DFT results

[HSE06] AlZnCoRh (F4̄3m), (110) surface, film thickness 8.2 Å: total magnetic moment per atom = 0.4 μB/atom
[r²SCAN] FeCo3Ni2 (C2/m), (100) surface, 10.4 Å film: total magnetic moment per atom = 1.6 μB/atom
[HSE12s] AlCs₆Sb₃ (P2₁/m), (010) surface, film thickness 12.9 Å: surface electron affinity = 1.7 eV
[r²SCAN] RuFeCaSi₂ (I4̄m2): mean Fe spin magnetic moment including the spin polarization it induces = 2.25 μB
[HSE06] GaTeCl (Pnnm), substitutional silicon on the gallium site: transition level ε(+/0) measured from the VBM = 2.20 eV, transition level ε(+/0) measured down from the CBM = 0.83 eV, transition level ε(0/−) measured from the VBM = 2.41 eV, transition level ε(0/−) measured down from the CBM = 0.62 eV
[PBEsol] InHgPSe (R3m): maximum zone-centre phonon frequency ω_max of the modelled cell = 332.3 1/cm
[HSE06] Cr2O4F (P4/n): calculated minimum vertical gap between the valence and conduction bands = 2.77 eV
[r²SCAN] Ba2AuGa3Ge4 (P-4m2): electric field gradient V_zz at Ba = -2.36 ×10²¹ V/m², EFG asymmetry parameter η at the Ba site = 0.58, absolute value of the nuclear quadrupole coupling constant of barium = 13.4 MHz, frequency of the uppermost Ba NQR line = 7.09 MHz